First-principles data

Task: estimate the HSE06 hybrid DFT result for PuKCs2I6 (Fm-3m, cubic).
Answer: theoretical electronic band gap 3.10 eV

Task: estimate the GGA-PBEsol result for Cd4AsSe2I (I-4).
Answer: theoretical electronic band gap 0.46 eV